When Be2C3 in Pnnm is calculated with r2SCAN, the volume of the unit cell (Z = 2) is 81.91 Å³.

When AlCuPt2 in P4/mmm is calculated with EAM (force field) (remark: doubtful: it relaxed to a cell whose proportions differ from the given one's by over 8%), the unit cell volume is 55.98 Å³, the number of formula units Z is 1 and the volume per atom is 13.99 Å³.

When Mo3S6Te2Zr in P3m1 is calculated with rVV10, the unit cell volume is 255.9 Å³ and the number of atoms in the cell is 12.

We ran r2SCAN+rVV10 on Na2AuSb in Cmcm and found that its cell volume V (Z = 4) is 401.8 Å³.

We ran BEEF-vdW on N2SiSnTi4 in P-6m2 and found that its unit cell volume is 108.0 Å³ and its number of formula units Z is 1.

When Co3PdSb4 in P63/mmc is calculated with r2SCAN, the cell volume (16 atoms) is 283.2 Å³.

When ZrCu5 in F-43m is calculated with r2SCAN, the cell volume is 317.8 Å³ and the number of atoms in the cell is 24.

We ran PBE on GePd5PtSi2 in Amm2 and found that its unit-cell volume is 269.6 Å³, its number of formula units Z is 2 and its volume per atom is 14.98 Å³.